DFT (r2SCAN) predicts that Zn₃Si (P6₃/mmc, No. 194) has a volume of the unit cell of 119.7 Å³ and a number of atoms in the cell of 8.

PET-OMat-S (machine-learned potential) predicts that HfNbCN (P3m1) has a cell volume of 47.78 Å³ and a number of formula units Z of 1.

PET-OMat-S (machine-learned potential) predicts that Sr₃Au₆Zn₃Al₂Ga (F222, No. 22) has a unit cell volume (60 atoms) of 1327 Å³.

PET-MAD-S 1.6 (machine-learned potential) gives ordered CdS₀.₇₅Te₀.₂₅ (Cm, No. 8) a volume of the conventional unit cell (16 atoms) of 440.7 Å³.

r2SCAN+rVV10 predicts that Li₂WSe₄ (I4̄, No. 82) has a volume of the unit cell of 357.8 Å³ and a number of formula units Z of 2.

OFR2 predicts that ZrTaNb2N4 (P3m1) has a unit cell volume of 86.79 Å³ and a number of atoms in the cell of 8.

DFT (PBEsol) predicts that AgCuIn2Se4 (I-42m) has a volume of the unit cell (16 atoms) of 410.2 Å³.

DFT (r2SCAN) predicts that Mg₄Cd₂In₂Te (P3̄m1, No. 164) has a conventional cell volume of 217.4 Å³ and a number of formula units Z of 1.

r2SCAN+rVV10 predicts that Te2O2F4 (P21/c) has a volume of the conventional unit cell (Z = 2) of 234.4 Å³.

DFT (PBEsol) predicts that cubic hafnium dioxide (Fm3̄m, No. 225) has a unit cell volume (Z = 4) of 128.5 Å³ and a volume per atom of 10.71 Å³.

DFT (r2SCAN) gives Fe₂CoPd₂Ni (P4mm, No. 99) a cell volume (6 atoms) of 76.37 Å³.

DFT (r2SCAN) gives Y₅Ge₃ (P6₃/mcm, No. 193) a volume of the unit cell (16 atoms) of 402.7 Å³.

vdW-DF-cx predicts that Lu₂AlNbO₇ (Cm, No. 8) has a unit cell volume (22 atoms) of 311.3 Å³.

SevenNet-0 (machine-learned potential) gives trilithium phosphate (Li₃PO₄) (P4̄3m, No. 215) a cell volume V of 131.0 Å³ and a number of formula units Z of 1.

PET-OMat-S (machine-learned potential) gives PtNi3 (R-3m) a cell volume (hexagonal axes) of 145.3 Å³ and a number of atoms in the cell of 12.

DFT (r2SCAN) gives HgGeF₆ (R3̄, No. 148) a unit cell volume (hexagonal axes) of 321.3 Å³ and a number of atoms in the cell of 24.

DFT (r2SCAN) gives thallium(I) hexafluorophosphate (TlPF₆) (R3̄m, No. 166) a unit cell volume (hexagonal axes) of 353.3 Å³, a number of atoms in the cell of 24 and a volume per atom of 14.72 Å³.

PET-OMat-S (machine-learned potential) predicts that YSc₆AlN₈ (C2/m, No. 12) has a unit cell volume of 372.1 Å³ and a number of formula units Z of 2.

PBE+D4 predicts that ordered Zn₀.₅Hg₀.₅Te (P4̄m2, No. 115) has a unit cell volume of 125.9 Å³, a number of atoms in the cell of 4 and a volume per atom of 31.47 Å³.

DFT (r2SCAN) predicts that Y4Si3GeO14 (Pm) has a unit cell volume of 287.6 Å³ and a number of formula units Z of 1.

DFT (PBEsol) gives Ti₂W₃ (R3̄m, No. 166) a unit cell volume (hexagonal axes, Z = 3) of 234.2 Å³.

hybrid DFT (HSE06) predicts that SrPdGe₃ (Fmm2, No. 42) has a unit cell volume of 412.7 Å³ and a number of formula units Z of 4.

PET-MAD-S 1.6 (machine-learned potential) predicts that BePbCTe (I212121) has a unit cell volume of 386.0 Å³, a number of atoms in the cell of 16 and a volume per atom of 24.13 Å³.

DFT (r2SCAN) gives L10 CuAu (P4/mmm) a unit cell volume (2 atoms) of 29.06 Å³.

DFT (r2SCAN) gives Ca₂Co₃RuGa₃Ge (Pmm2, No. 25) a cell volume (10 atoms) of 170.7 Å³.

DFT (PBEsol) predicts that LuScMn₂Ru₂Si₄ (C222, No. 21) has a unit cell volume (Z = 2) of 303.2 Å³ and a volume per atom of 15.16 Å³.

DFT (PBEsol) predicts that Hf₅Au (C2/m, No. 12) has a unit cell volume (12 atoms) of 246.6 Å³ and a volume per atom of 20.55 Å³.

DFT (r2SCAN) predicts that TiTaNb₃C₄ (Cm, No. 8) has a volume of the conventional unit cell (18 atoms) of 220.0 Å³ and a volume per atom of 12.22 Å³.

DFT (PBEsol) gives K2ZnSe2 (Ibam) a cell volume V (Z = 4) of 574.3 Å³.

DFT (r2SCAN) predicts that Sr₂Lu₂O₅ (P4/mmm, No. 123) has a unit cell volume of 143.9 Å³ and a number of atoms in the cell of 9.

HSE06+D3(BJ) gives ordered W₀.₂₅Mo₀.₇₅SSe₀.₅Te₀.₅ (P3m1, No. 156) a cell volume V of 223.6 Å³ and a number of atoms in the cell of 12.

PET-OMat-S (machine-learned potential) predicts that NbWCoCu (Pmm2, No. 25) has a cell volume of 56.26 Å³ and a number of atoms in the cell of 4.